DFT results

According to r2SCAN, hexagonal HfO4Si in P63mc, no. 186 has a cell volume V (12 atoms) of 275.4 Å³ and a volume per atom of 22.95 Å³.